r²SCAN run on Pd5Zn21 in No. 42 finished: net magnetisation per formula unit = 0.00 μ_B